First-principles data

crystal & symmetry & theory & hyperbolic window width [eV] & interband ε2 averaged over 800–2500 nm \\
\hline
tetragonal SrCoB & P4/nmm, No. 129 & r²SCAN+rVV10 & 0.00 & 21 \\
rhombohedral YAu2Ga & R-3m, No. 166 & r2SCAN & 0.00 & 38 \\
monoclinic Ca3Zn3In & C2/m, No. 12 & r2SCAN & 0.00 & 40 \\
orthorhombic PaTcSiH2 & Cmcm, No. 63 & r2SCAN & 0.00 & 50 \\